First-principles data

- SiGe₂ (C222₁): GFN1-xTB (tight binding) cell volume V 519.3 Å³, number of formula units Z 8
- LaNiGeH (Cc): DFT (r2SCAN) cell volume V 261.3 Å³, number of atoms in the cell 16, volume per atom 16.33 Å³